First-principles data

Task: estimate the r2SCAN+rVV10 result for melt-quenched amorphous (In2O3)0.835(HfO2)0.165 (remark: a learned potential made the glass).
Answer: Cahill-Watson-Pohl minimum thermal conductivity at T = 300 K 0.89 W/mK, Cahill–Pohl κ_min in the high-temperature limit 0.99 W/mK, compressional wave velocity 4.98 km s⁻¹ and S-wave velocity 2.47 km s⁻¹

Q: What does r2SCAN+rVV10 give for melt-quenched amorphous (Ta2O5)0.622(MgO)0.319(Al2O3)0.059 (remark: a learned potential made the glass)?
A: The Cahill-Watson-Pohl minimum thermal conductivity at T = 300 K is 0.86 W/mK, the Cahill–Pohl κ_min in the high-temperature limit is 0.94 W/mK, the compressional wave velocity is 4.47 km s⁻¹ and the S-wave velocity is 2.42 km s⁻¹.

Task: estimate the r2SCAN+rVV10 result for amorphous C75B25 at 3.028 g/cm³ (remark: a learned potential made the glass; the glass is under strong stress).
Answer: Cahill-Watson-Pohl minimum thermal conductivity at T = 300 K 1.9 W/mK, Cahill–Pohl κ_min in the high-temperature limit 5.2 W/mK, compressional wave velocity 14.8 km s⁻¹ and S-wave velocity 8.72 km s⁻¹

Task: estimate the r2SCAN+rVV10 result for melt-quenched amorphous (HfO2)0.775(Al2O3)0.156(ZrO2)0.069 (remark: a learned potential made the glass).
Answer: Cahill-Watson-Pohl minimum thermal conductivity at T = 300 K 1.0 W/mK, Cahill–Pohl κ_min in the high-temperature limit 1.1 W/mK, compressional wave velocity 5.14 km s⁻¹ and S-wave velocity 2.68 km s⁻¹

Q: What does r2SCAN+rVV10 give for melt-quenched amorphous In15Ge27Te58 (remark: a learned potential made the glass; its conductivities tend to be high)?
A: The Cahill-Watson-Pohl minimum thermal conductivity at T = 300 K is 0.27 W/mK, the Cahill–Pohl κ_min in the high-temperature limit is 0.28 W/mK, the compressional wave velocity is 2.47 km s⁻¹ and the S-wave velocity is 1.33 km s⁻¹.

Task: estimate the r2SCAN+rVV10 result for amorphous Hf71Si29 oxynitride with 43% N (remark: a learned potential made the glass).
Answer: Cahill-Watson-Pohl minimum thermal conductivity at T = 300 K 0.98 W/mK, Cahill–Pohl κ_min in the high-temperature limit 1.1 W/mK, compressional wave velocity 5.21 km s⁻¹ and S-wave velocity 2.75 km s⁻¹

Q: What does r2SCAN+rVV10 give for melt-quenched amorphous In17As21Te9Se53 (remark: a learned potential made the glass; its conductivities tend to be high)?
A: The Cahill-Watson-Pohl minimum thermal conductivity at T = 300 K is 0.31 W/mK, the Cahill–Pohl κ_min in the high-temperature limit is 0.31 W/mK, the compressional wave velocity is 2.54 km s⁻¹ and the S-wave velocity is 1.37 km s⁻¹.

Q: What does r2SCAN+rVV10 give for melt-quenched amorphous (HfO2)0.575(Y2O3)0.198(SiO2)0.228 (remark: a learned potential made the glass)?
A: The Cahill-Watson-Pohl minimum thermal conductivity at T = 300 K is 0.93 W/mK, the Cahill–Pohl κ_min in the high-temperature limit is 1.0 W/mK, the compressional wave velocity is 5.04 km s⁻¹ and the S-wave velocity is 2.64 km s⁻¹.